Computed values

DFT-r2SCAN gives Ag1 S3 Y1 Yb1 in C2/m an interband imaginary permittivity ε″ at 3 eV of 2.7 and an interband imaginary permittivity ε″ at 5 eV of 6.4. DFT-r2SCAN predicts that MgCdO2 in Cm (at 300 K) has a 3rd-order/2nd-order force ratio in percent for thermal displacements with classical statistics of 21, a four-phonon scattering as a percentage of all scattering of heat-carrying phonons of 9 and a percentage of κ_lat carried by phonon coherences of 1. DFT-r2SCAN predicts that LiGdNiSn in F-43m has a maximum spin moment within an atomic sphere of 7.09 Bohr magnetons. HSE06 + spin-orbit coupling gives holes in BiCuOSe (bismuth copper oxyselenide) in P4/nmm an absolute Seebeck coefficient S(T = 600 K) at doping level N = 1e+18 cm⁻³ of 709 μV/K, an absolute Seebeck coefficient S(T = 600 K) at doping level N = 1e+19 cm⁻³ of 543 μV/K, an absolute Seebeck coefficient S(T = 600 K) at doping level N = 1e+20 cm⁻³ of 346 μV/K and an absolute Seebeck coefficient S(T = 600 K) at doping level N = 1e+21 cm⁻³ of 157 μV/K. DFT-r2SCAN predicts that Au3 Ca2 Ge4 In1 in P-4m2 has a Re(ε) at 633 nm of 2.7 and an imaginary part of the dielectric function at 633 nm of 21. r2SCAN+rVV10 gives RuAl(110) (Pm-3m) on an InAs(110) (F-43m) substrate a shortest nearest-neighbour distance across the interface of 2.39 angstrom and an interfacial dipole of 0.484 eV. rSCAN predicts that N1 Sn1 Zr2 in R-3m has a DOS within ~0.2 eV of E_F of 0.467 states/eV per atom and a mean Fermi speed of 5.976 10⁵ m/s. r2SCAN0 predicts that Ca2AlBiO6 in I4/m (on the lattice of Sr2AlBiO6) has a computed band gap of 3.60 eV. r2SCAN+rVV10 shifted to the HSE06 gap predicts that CrB6H16 in P-1 has a n(589 nm) at 28° from the b axis of 1.69, a 589 nm refractive index along an indicatrix axis inclined at 25° to a of 1.74 and a n(589 nm) at 26° from c of 1.77. DFT-PBEsol gives Br1 C2 Cs1 N2 Pd1 in I4/mmm an atomic volume of 24.6 Å³ per atom. r2SCAN+rVV10 predicts that Ag2GeS3(100) (Cmc21) on a BaS3(100) (P-421m) substrate has a work of interfacial separation of 0.36 J m-2, a shortest nearest-neighbour distance across the interface of 2.59 angstrom and an interfacial dipole of 0.35 eV. DFT-r2SCAN gives NiAs-type titanium monoantimonide in P63/mmc a D(E_F) of 0.77 per eV per atom. r2SCAN+rVV10 predicts that glassy Si:H (8 at.% H, 2.207 g/cc) (remark: a learned potential made the glass) has a Cahill-Pohl lower limit to the thermal conductivity at 300 K of 1.0 W/m-K, a κ_min (Cahill-Pohl, high-T limit) of 1.3 W/m-K, a longitudinal sound velocity of 7.50 km s⁻¹ and a shear wave speed of 4.40 km s⁻¹. r2SCAN+rVV10 predicts that Pnnm NiSb2(110) on P-4m2 Si3Ge(112) [diamond structure (110)] has a shortest nearest-neighbour distance across the interface of 2.31 angstrom and an interfacial dipole of -0.24 eV. PBEsol against the same mixture relaxed again gives Ba1 Ru2 Sc4 Sn1 in Cmcm (compare: mixture) a PBEsol decomposition energy ΔE_decomp (compound minus competing-phase mixture) of 10 meV atom⁻¹. SG4 predicts that PdGe2 in C2/m has a DOS within ~0.2 eV of E_F of 0.343 states/eV per atom. DFT-HSE06 predicts that the point defect Zr(i) in β-barium hexafluorozirconate has a transition level (4+/3+) above E_v of 5.05 eV, a transition level (4+/3+) below E_c of 3.67 eV, a donor level (+/0) above E_v of 7.61 eV and a donor level (+/0) below E_c of 1.11 eV. DFT-r2SCAN gives Au4 Ca1 Sn2 Sr1 in R-3m a computed SOC-corrected band gap of 0.00 eV. DFT-r2SCAN gives Bi1 Ga3 In2 in C2/m (remark: elastically unstable) an elastic tensor component C46 of -1.3 GPa. DFT-r2SCAN gives Ga2 Pt9 Sb1 in P4/mmm an interband imaginary permittivity ε″ at 0.5 eV of 22, an interband imaginary permittivity ε″ at 0.75 eV of 18, an interband imaginary permittivity ε″ at 1 eV of 21, an interband imaginary permittivity ε″ at 1.25 eV of 24, an interband imaginary permittivity ε″ at 1.5 eV of 34 and an interband imaginary permittivity ε″ at 2 eV of 42. r2SCAN+rVV10 gives Cs4GaI5 in I4 an E above hull of 97 meV atom⁻¹, an E_coh of 2.78 eV/atom, a ρ of 3.92 g/cm3 and a ΔH_f (incl. SOC) of -1.428 eV/atom. r2SCAN+rVV10 predicts that Fm-3m Pd(100) on P4/nmm ZrSiS(001) has a work of interfacial separation of 2.18 J m-2, a shortest nearest-neighbour distance across the interface of 2.21 angstrom and a Φ(Pd) − Φ(ZrSiS) of 0.29 eV. DFT-HSE06 predicts that Fe1 O6 Sb1 Sr2 in C2/m has an electronic part of the relative permittivity (ε_el) of 4.26, an index of refraction (n) of 2.06, a birefringence Δn of 0.014, a reflectance R (hν < E_g) of 0.121 and an optical polarizability of 15.5 Å³ per formula unit. DFT-r2SCAN gives Co2 Pt1 Sc1 in P4mm (remark: the magnetic order is undecided) a highest magnetic moment on any atom of 1.96 Bohr magnetons, a magnetic polarization J of 0.70 T, a Fermi-level spin polarization magnitude of 43 % and an energy of the lowest non-ferromagnetic order relative to the ferromagnetic state of 0.0 meV per magnetic atom. r2SCAN + spin-orbit coupling predicts that Ca1 La1 Mg1 O6 Ta1 in Pc has a SOC-induced valence-band spin splitting of 0.00 meV and a conduction-band spin splitting of 0.00 meV. DFT-r2SCAN predicts that CaPo (calcium polonide) in Fm-3m has a ρ of 5.91 g/cm3 and an E_coh of 3.78 eV/atom. Measurements on it find a density of 6.04 g/cm³ (halite type). r2SCAN+rVV10 predicts that C10H10CrO5S in P-1 has a principal EFG component V_zz at the Cr site of 1.41 ×10²¹ V/m², a η_Q(Cr) of 0.21, a Cr quadrupolar coupling magnitude of 5.12 MHz, a highest Cr NQR frequency of 2.58 MHz, a principal EFG component V_zz at the S site of 15.5 ×10²¹ V/m² and a η_Q(S) of 0.26. DFT-r2SCAN predicts that Cd1 Pb3 S6 Sn2 in C2/m (remark: doubtful: it includes the strain energy of another functional's geometry) has a ΔH_f of -0.57 eV/atom. DFT-PBEsol gives Ba3 Ni1 O4 in R-3c ([0001] axis strained uniaxially by +2%) a net magnetization of 0.25 μ_B/atom. r2SCAN+D3(BJ)-ATM gives a sheet of WMo2ReSe8 in Pm (2 layers) a cleavage energy E_cl of 0.34 J m-2. DFT-r2SCAN predicts that NiAuZn in Cm has a Re(ε) at 633 nm of -3.9 and an imaginary part of the dielectric function at 633 nm of 19. r2SCAN + spin-orbit coupling gives n-type carriers in BaC2 (barium carbide) in C2/c an absolute Seebeck coefficient S(T = 600 K) at doping level N = 1e+18 cm⁻³ of -525 μV/K, an absolute Seebeck coefficient S(T = 600 K) at doping level N = 1e+19 cm⁻³ of -329 μV/K and an absolute Seebeck coefficient S(T = 600 K) at doping level N = 1e+20 cm⁻³ of -148 μV/K.